First-principles data

DFT-r2SCAN gives monoclinic Co$_{2}$RhIrSe$_{8}$ (cobalt rhodium iridium selenide) (space group P2/m) a total magnon bandwidth W$_{mag}$ of 113 meV.